First-principles data

Calculations on Ge1 Sm1 Zn1 (space group No. 194) with r²SCAN (remark: 4f levels left out) yield a calculated band-gap energy of 0.00 eV.
Calculations on monoclinic strontium zinc tungstate with r2SCAN with spin–orbit coupling yield a VB spin splitting of 0.00 meV, a valence-band spin-splitting strength α$_v$ of 0.00 eV Å, a spin splitting Δ$_{CB}$ of 0.00 meV and a coefficient α of the linear-in-k spin splitting in the conduction band of 0.00 eV Å.
With HSE06, we obtain for Rb2BaSrBr6 (space group P21/c) a calculated band-gap energy of 5.77 eV.
Calculations on Ce1 Cs2 F12 Pd3 (space group No. 166) with r²SCAN yield an energy above the convex hull of 92 meV atom⁻¹, a cohesive energy (E$_{coh}$) of 4.02 eV per atom and a density ρ of 4.73 g/cc.
Calculations on Ir1 Rh1 Sn4 Sr2 (space group No. 38) with r²SCAN yield a strontium 4d density of states at the Fermi energy per eV per strontium atom of 0.31, a rhodium 4d density of states at the Fermi energy per eV per rhodium atom of 0.48, an iridium 5d density of states at the Fermi energy per eV per iridium atom of 0.50, a tin 5s density of states at the Fermi energy per eV per tin atom of 0.068 and a tin 5p density of states at the Fermi energy per eV per tin atom of 0.33.
With r2SCAN+rVV10, we obtain for C$_5$H$_5$ClCuN$_2$O$_3$ (space group No. 15) a largest sphere-integrated spin magnetisation of 0.64 μB and an energy of the lowest competing magnetic order relative to the lowest altermagnetic order of -0.4 meV per magnetic atom.
With r²SCAN, we obtain for magnesium titanate (MgTiO$_3$) (space group No. 2) (temp. 600 K) a third-order force as a percentage of the second-order force for classical thermal displacements of 21, a Γ$_{4ph}$ as a percentage of Γ$_{total}$ for heat-carrying phonons of 14 and a percent of lattice heat conduction due to interband phonon tunneling of 10.
With r²SCAN, we obtain for In1 Rh6 Zr5 (space group No. 71) a σ$_{abs}$/V for a small spherical nanoparticle in water at λ = 400–700 nm of 13 μm²/μm³ and a σ$_{abs}$/V for a small spherical nanoparticle in water at λ = 700–1350 nm of 6.3 μm²/μm³.
Calculations on Ca1 Ge1 Ir1 Pt1 Si1 (space group No. 25) (superlattice with 1/1 periodicity) with GGA-PBEsol yield a calculated band-gap energy of 0.00 eV.
With vdW-DF, we obtain for ordered Hf$_{0.5}$Zr$_{0.5}$Ni$_2$ (space group No. 216) a formation energy per atom of -0.44 eV per atom.
Calculations on the crystalline TiVN$_2$/a-ZrO$_2$ interface, interfacial oxygen 7 nm⁻² with r2SCAN with HSE06 band edges (remark: a learned potential made the glass; doubtful) yield a p-SBH of 3.97 eV.
With r2SCAN+rVV10 and r2SCAN, we obtain for Ba5P4 (space group Pnma) a Fröhlich polaron coupling constant for holes of 1.78, a binding energy E$_{pol}$ of a hole polaron of 45 meV and an average LO phonon energy of 24 meV.